First-principles data

At the DFT (PBE) level, LiAgSe in P4/nmm shows a cell volume of 110.5 Å³ and a number of formula units Z of 2.